WLiCl₆ (space group P1, No. 1) was studied in DFT-HSE06, where its calculated energy gap equals 1.22 eV. Within DFT-PBEsol, Ca₂RbCsAsSb (space group P4mm, No. 99) is found to have an E_f of -0.84 eV per atom. InAs (110) (F4̄3m)/CaB₂O₄ (001) (Pbcn) was studied in r²SCAN+rVV10, where its work of separation per unit area equals 0.384 J/m², its shortest interatomic distance across the interface equals 2.24 Å and its interface dipole barrier equals 0.838 eV. Within DFT-r2SCAN, Rb3Pd2O4 (space group Cmcm) is found to have a magnetization of 0.067 T and a DOS spin polarization at E_F of -100 %. CuAgAsS₄ (space group I4̄, No. 82) was studied in DFT-r2SCAN, where its magnetization M equals 0.12 μB/atom. Within DFT-r2SCAN, ScMgPt2Ga2 (space group P-3m1) (remark: metallic, and in good metals electrons carry most of the heat) is found to have a B/G ratio of 2.76, a v_l of 4.28 km s⁻¹, a transverse acoustic velocity of 2.11 km s⁻¹, a mean sound velocity v_m of 2.37 km s⁻¹, a Debye temperature T_D of 276 K and an amorphous limit of the lattice thermal conductivity of 0.72 W/mK. Within r²SCAN+U, CaLaCrWO6 (space group Pc) is found to have an E_above_hull of 74 meV/atom and a D_calc of 7.06 g/cc. BaRe2O7 (space group C2/c) was studied in DFT-r2SCAN, where its E_f equals -2.10 eV per atom. Within OFR2, VSnS2Se2 (space group P2/m) (remark: doubtful: it includes the strain energy of another functional's geometry) is found to have an E_f of -0.58 eV per atom. SrAl2 (space group P4/nmm) was studied in DFT-r2SCAN, where its unscreened free-electron (Drude) plasma energy equals 2.56 eV, its minimum unscreened ħω_p over polarizations equals 0.90 eV, its energy of the lowest plasmon mode equals 11.71 eV, its α_s (opaque sample) equals 42 %, its visible light transmittance of a 10 nm film equals 16 % and its spectral width of the hyperbolic regime equals 0.34 eV. Within r²SCAN+rVV10, Hf₃Te₂ (001) (I4/mmm)/NdNbO₄ (110) (C2/c) is found to have a shortest interatomic distance across the interface of 3.08 Å and an interface dipole barrier of 0.0226 eV. Within DFT-r2SCAN, LiIrB (space group Fddd) is found to have an intensity reflection coefficient at 450 nm of 45 %, an intensity reflection coefficient at 550 nm of 43 %, an intensity reflection coefficient at 633 nm of 45 % and an intensity reflection coefficient at 650 nm of 44 %.